[GGA-PBEsol] Mn4TaHf3 (P4/mmm, tetragonal) (remark: doubtful): total spin moment per formula unit = 0.96 μB
[r2SCAN+rVV10] BaBi2 (Cmcm): total spin moment per formula unit = 0.00 μB
[r²SCAN] GaMn2Mg3 (Fd-3m, cubic): total spin moment per formula unit = 0.00 μB
[r²SCAN] Al3LuC3 (P63/mmc, hexagonal): total spin moment per formula unit = 0.00 μB
[r²SCAN] ReMoB2 (I41md, tetragonal): total spin moment per formula unit = 0.00 μB
[GGA-PBEsol] MoVO5 (P4/n, tetragonal) (remark: other calculations of this phase find no net moment): total spin moment per formula unit = 0.93 μB
[r2SCAN+rVV10] hexagonal Y2O3 (P-3m1, trigonal): total spin moment per formula unit = 0.00 μB
[r²SCAN] AlY2Te (R-3m, rhombohedral): total spin moment per formula unit = 0.00 μB
[r²SCAN] Bi10Pt26Sc5 (I4, tetragonal): total spin moment per formula unit = 0.00 μB
[r²SCAN] GaAg5Pd6 (Immm, orthorhombic): total spin moment per formula unit = 0.00 μB
[r2SCAN+rVV10] TiCu2Na2S4 (P42/mcm, tetragonal): total spin moment per formula unit = 0.00 μB
[GGA-PBEsol] Pb2IrU (Immm, orthorhombic) (remark: another spin order may be lower): total spin moment per formula unit = 1.78 μB
[r2SCAN+U] BaFe2As2O8 (P1, triclinic): total spin moment per formula unit = 0.00 μB
[HSE06] Na2TeO3 (P21/c, monoclinic): total spin moment per formula unit = 0.00 μB
[r2SCAN+U] Rb4Ac3PuO8 (R-3m): total spin moment per formula unit = 0.00 μB
[r²SCAN] Pd9Mn7 (I4/mmm, tetragonal): total spin moment per formula unit = 4.44 μB
[r²SCAN] Pd5Fe (Cmmm, orthorhombic): total spin moment per formula unit = 5.27 μB
[r²SCAN] Cu2SiO4 (I-42m): total spin moment per formula unit = 0.00 μB
[r2SCAN+rVV10] TiSeF8 (P21, monoclinic): total spin moment per formula unit = 0.00 μB
[r²SCAN] Mg10Bi3YO16 (P1, triclinic): total spin moment per formula unit = 0.00 μB
[GGA-PBEsol] Pt2Mo-type Ni2Mo: total spin moment per formula unit = 0.00 μB
[r²SCAN] Fe3Te4 (R-3) (remark: the magnetic order is undecided): total spin moment per formula unit = 7.16 μB
[LAK] IrEuGe3 (I4mm, tetragonal) (remark: in its own antiferromagnetic order): total spin moment per formula unit = 0.00 μB
[r²SCAN] CoHg8Ag16Si7O32 (P1, triclinic): total spin moment per formula unit = 0.00 μB